Calculated properties

r2SCAN+rVV10 run on tetragonal Au1 Ga1 Te2 (I-42m) finished: magnetic moment = 0.00 μB per atom
DFT (r2SCAN) run on tetragonal Au2 Ca2 Pb1 (P4/mbm) finished: magnetic moment = 0.00 μB per atom
r2SCAN+rVV10 run on orthorhombic Ca2 Cd1 Sb2 (Cmc21) finished: magnetic moment = 0.00 μB per atom
r2SCAN+U run on trigonal RbLiMoO4 (rubidium lithium molybdate) (P3) finished: magnetic moment = 0.00 μB per atom
DFT (r2SCAN) run on monoclinic Hg4 Na1 O4 Y1 (C2/c) finished: magnetic moment = 0.00 μB per atom
r2SCAN+U run on tetragonal Ag1 F6 Fe1 Ni1 (P42/mmc) finished: magnetic moment = 0.00 μB per atom
DFT (PBE) run on cubic La1 Rh3 (Pm-3m) finished: magnetic moment = 0.00 μB per atom
r2SCAN+rVV10 run on orthorhombic Br1 N1 Ta1 (Pmmn) finished: magnetic moment = 0.00 μB per atom
DFT (r2SCAN) run on tetragonal Na1 S2 Tl1 (I4/mcm) finished: magnetic moment = 0.00 μB per atom
optB86b-vdW run on tetragonal GaSbO4 (gallium antimonate) (P-421m) finished: magnetic moment = 0.00 μB per atom
DFT (r2SCAN) run on rhombohedral Rb3AuO (rubidium auride oxide) (R-3c) finished: magnetic moment = 0.00 μB per atom
DFT (r2SCAN) run on orthorhombic B2 Nb1 V1 (Amm2) finished: magnetic moment = 0.00 μB per atom
DFT (r2SCAN) run on tetragonal Be1 Ce1 Li2 O4 (I-42m) finished: magnetic moment = 0.00 μB per atom
DFT (r2SCAN) run on hexagonal Os3 Si2 Ta1 Zr3 (P-62m) finished: magnetic moment = 0.00 μB per atom
r2SCAN+rVV10 run on rhombohedral K2 Na2 P2 Sr1 (R-3m) finished: magnetic moment = 0.00 μB per atom
DFT (r2SCAN) run on orthorhombic Ca3 Fe1 Ge3 Mn2 (Pmmn) finished: magnetic moment = 0.00 μB per atom
DFT (PBE) run on orthorhombic Ni2 Os1 Ta4 W1 (Pmma) finished: magnetic moment = 0.00 μB per atom
DFT (r2SCAN) run on cubic Al1 Pd2 Y1 (Fm-3m) finished: magnetic moment = 0.00 μB per atom
DFT (r2SCAN) run on full-Heusler Ni2TiSn finished: magnetic moment = 0.00 μB per atom
r2SCAN+rVV10 run on RbYSe2 (R-3m) finished: magnetic moment = 0.00 μB per atom
DFT (r2SCAN) run on tetragonal Co4 Cu1 Fe2 Ni1 (I4/mmm) finished: magnetic moment = 1.72 μB per atom
DFT (r2SCAN) run on orthorhombic Cu1 Zr2 (Cmce) finished: magnetic moment = 0.00 μB per atom
DFT (r2SCAN) run on LiPt2Sb (Fm-3m) finished: magnetic moment = 0.00 μB per atom
DFT (r2SCAN) run on zincblende magnesium telluride finished: magnetic moment = 0.00 μB per atom